Q: What does r2SCAN meta-GGA give for UAc6O12 (R-3)?
A: The distance to the convex hull is 0.0 meV/atom, the cohesive energy per atom is 6.87 eV per atom, the calculated density is 8.55 g/cm3 and the ΔEf with SOC is -3.681 eV per atom.

Task: estimate the r2SCAN meta-GGA result for SrCaAl2Si2 (P-3m1).
Answer: reflectivity for light of wavelength 450 nm 44 %, reflectivity for light of wavelength 550 nm 38 %, reflectivity for light of wavelength 633 nm 28 % and reflectivity for light of wavelength 650 nm 26 %

Task: estimate the r2SCAN + spin-orbit coupling result for BaZn3V2O10H2 (R-3m).
Answer: valence-band spin splitting Δv 0.00 meV, spin-splitting coefficient αVB 0.00 eV Å, conduction band spin-splitting energy 0.00 meV and linear spin-splitting coefficient of the conduction band 0.00 eV Å

Q: What does rev-vdW-DF2 give for SnVS2Se2 (Pm) ((100) in-plane biaxial strain of +4.5%)?
A: The first-shell Se bond distance (max.) is 2.752 angstrom and the lattice strain perpendicular to the (100) planes is -5.149 %.

Task: estimate the HSE06 hybrid DFT result for Ga on Hf's site next to Mg on Hf's site in HfZrO4 (Pc) (an ordered alloy) (remark: some electrons of Ga_Hf–Mg_Hf(-5) may be the host's own; Ga_Hf–Mg_Hf(-5) may not be converged; the host may rearrange around Ga_Hf–Mg_Hf(-5); some electrons of Ga_Hf(-3) may be the host's own; the host may rearrange around Ga_Hf(-3)).
Answer: E_bind for Ga_Hf[-3] + Mg_Hf[-2] -> (Ga_Hf–Mg_Hf)[-5] (energy cost of separating the pair) -0.62 eV

Task: estimate the r2SCAN meta-GGA result for Ni9VSc2 (P4/mmm).
Answer: first-neighbor distance r(Ni–Ni) 2.45 angstrom, nearest-neighbour V–Ni distance 2.45 angstrom and nearest-neighbour Sc–Ni distance 2.56 angstrom

Task: estimate the HSE06 hybrid DFT result for a (0001) film of NiBa2F6 (slab thickness of about 9 Å, indexed in the ordered cell, Ba atoms nearest the surface replaced with Ca).
Answer: EA 1.25 eV

Q: What does r2SCAN meta-GGA give for Sc5Pd4Ga (P4/mmm)?
A: The G-modulus is 41.5 GPa, the Young's modulus (Y) is 111 GPa, the Poisson's ratio (μ) is 0.34, the calculated density is 6.63 g/cm3, the bulk modulus (K) is 113 GPa and the universal anisotropic index is 0.19.

Q: What does r2SCAN shifted to the HSE06 gap give for CrInLa3S7 (P1)?
A: The 589 nm refractive index for polarization 52° off the c-axis is 2.55, the real part of the refractive index at 589 nm with the electric field 16° off the b axis is 2.57 and the refractive index at 589 nm for light polarized at 29° to a is 2.67.

Task: estimate the r2SCAN with HSE06 band edges result for Sc_Mg in MgCN2 (magnesium carbodiimide) (R-3m) (remark: further charges may be stable).
Answer: number of unpaired spins in charge state +1 0.00, number of unpaired spins in charge state -1 0.00 and number of unpaired spins in charge state -2 1

Q: What does r2SCAN+rVV10 give for CdCaRb2As2 (P-4m2)?
A: The distance to the convex hull is 0.0 meV/atom, the cohesive energy per atom is 2.73 eV per atom and the calculated density is 4.24 g/cm3.

Task: estimate the HSE06 hybrid DFT result for MnRaO2Br (Cmcm).
Answer: theoretical Eg^dir 4.67 eV and theoretical fundamental gap including spin–orbit effects 4.59 eV